[rVV10] Zr2SSeTe2 in P3m1: cell volume V (6 atoms) = 168.5 Å³
[r2SCAN] YCuGe in P63/mmc: cell volume V (Z = 2) = 114.8 Å³
[SevenNet-l3i5+D3(BJ) (machine-learned potential)] CsMgIrCl6 in P312: cell volume V (Z = 1) = 261.9 Å³
[PBE] CrB2 (chromium diboride) in Fd-3m: cell volume V (24 atoms) = 171.6 Å³, volume per atom = 7.150 Å³
[PBEsol] VAu in P2/m: cell volume V (6 atoms) = 88.85 Å³
[r2SCAN] Hf3CoNi2Ga3 in P-62m: cell volume V = 136.3 Å³, number of atoms in the cell = 9, volume per atom = 15.15 Å³
[RPBE] GaAs (gallium monoarsenide): cell volume V (Z = 4) = 196.0 Å³
[PET-OMAD-S (machine-learned potential)] Hf6CN in P312: cell volume V = 137.6 Å³, number of formula units Z = 1
[r2SCAN] SrGe3 in I4/mmm: cell volume V = 729.0 Å³, number of formula units Z = 8, volume per atom = 22.78 Å³
[PBEsol] Pd4Ge in P2/m: cell volume V (Z = 1) = 77.36 Å³
[rev-vdW-DF2] CuGa3As2Se2 in P-4m2: cell volume V = 182.1 Å³, number of formula units Z = 1
[r2SCAN+U+rVV10] TaMoO5 in C2/c: cell volume V = 336.8 Å³, number of formula units Z = 4
[r2SCAN] SrIrZn2 in R-3m: cell volume V (hexagonal axes) = 258.7 Å³, number of atoms in the cell = 12, volume per atom = 21.56 Å³
[PBEsol] V7Ag in Im-3m: cell volume V = 213.7 Å³, number of formula units Z = 2, volume per atom = 13.35 Å³
[r2SCAN] LaRhPdP2 in P4/nmm: cell volume V (10 atoms) = 175.1 Å³, volume per atom = 17.51 Å³
[PET-OMat-S (machine-learned potential)] Ge3Hf3N8 in P-6: cell volume V (14 atoms) = 208.9 Å³, volume per atom = 14.92 Å³